| formula | symmetry | system | functional | remark | result |
|---|---|---|---|---|---|
| BaCu2SnS4 | C2 | holes | HSE06 with spin–orbit coupling | - | Seebeck coefficient at 900 K (doping 1e+18 per cm³) 781 μV/K; Seebeck coefficient at 900 K (doping 1e+19 per cm³) 583 μV/K; Seebeck coefficient at 900 K (doping 1e+20 per cm³) 384 μV/K; Seebeck coefficient at 900 K (doping 1e+21 per cm³) 189 μV/K |
| Ca₂CrZrO₆ | P2₁/c | - | r2SCAN+U | - | elastic constant (C11) 288 GPa; elastic constant (C12) 138 GPa; elastic constant (C13) 102 GPa; elastic constant (C22) 308 GPa; elastic constant (C23) 97.3 GPa; elastic constant (C33) 341 GPa |
| Na₂SrMgBi₂ | Pmc2₁ | - | r2SCAN+rVV10 shifted to the HSE06 gap | - | refractive index at 589 nm (along a) 4.27; refractive index at 589 nm (along b) 4.07; refractive index at 589 nm (along c) 4.09 |
| Sb₃Te₂Se₂ | C2/m | - | r2SCAN+rVV10 | - | elastic constant (C11) 51.3 GPa; elastic constant (C12) 38.0 GPa; elastic constant (C13) 22.4 GPa; elastic constant (C22) 50.4 GPa; elastic constant (C23) 23.9 GPa; elastic constant (C33) 44.1 GPa |
| SrFe₂OS₂ | Pmmn | (021) face, S termination above FeO, S and Fe | r²SCAN | - | outer atoms move out from slab middle (S) -0.02 Å |
| Tl₄OSe | P2₁/m | - | r2SCAN+rVV10 | - | energy above hull 48 meV/atom; cohesive energy 3.00 eV/atom; density 8.82 g/cm³; formation energy with spin-orbit coupling -0.436 eV/atom |
| BaLaCuTeSe₂ | Cmcm | - | r2SCAN+rVV10 shifted to the HSE06 gap | - | refractive index at 589 nm (along a) 2.88; refractive index at 589 nm (along b) 2.76; refractive index at 589 nm (along c) 2.87 |
| PtSbSe | Pmn2₁ | - | WC | doubtful: it includes the strain energy of another functional's geometry | energy of formation -0.43 eV per atom |
| CrNi₁₄Rh | Amm2 | - | r2SCAN with spin–orbit coupling | - | magnetic anisotropy constant 0.29 MJ/m³; magnetic anisotropy energy 0.021 meV per magnetic atom; magnetic anisotropy field 0.85 T; magnetic hardness parameter 0.70; bound on the energy product 150 kJ/m³; spin magnetisation 0.87 T |
| RbTlSnS₃ | Cmcm | - | HSE06 | - | calculated least direct gap 2.24 eV; calculated band gap with spin-orbit coupling 2.05 eV; calculated least direct gap with spin-orbit coupling 2.23 eV |
| Ca₂InRuO₆ | C2/m | - | HSE06 | - | calculated band gap 2.42 eV |
| VIr5Al4 | P4/mmm | - | r²SCAN | - | shear modulus 138 GPa; Young's modulus 350 GPa; Poisson ratio 0.27; density 13.8 g/cm³; hydrostatic bulk modulus 252 GPa; universal anisotropy index 0.23 |